Calculated properties

| Compound | Space group | Functional | Result |
|---|---|---|---|
| BaO₈P₂Ti | C2/m, No. 12 | DFT (r2SCAN) | shear modulus G 45.7 GPa; Young's modulus E 113 GPa; Poisson's ratio 0.23; mass density 3.74 g cm⁻³; bulk modulus 60.5 GPa; universal anisotropy factor AU 0.89 |
| La2MgGa | P4/mmm | DFT (r2SCAN) | shear modulus G 20.6 GPa; Young's modulus E 53.0 GPa; Poisson's ratio 0.29; mass density 5.30 g cm⁻³; bulk modulus 41.0 GPa |
| GaSmTe₂ | P2₁/m, No. 11 | DFT (r2SCAN) | shear modulus G 36 GPa; Young's modulus E 87 GPa |
| Ag5Au6Al | Cmmm | DFT (r2SCAN) | shear modulus G 24.0 GPa; Young's modulus E 67.8 GPa; Poisson's ratio 0.41; mass density 14.1 g cm⁻³; bulk modulus 128 GPa; universal anisotropy factor AU 1.9 |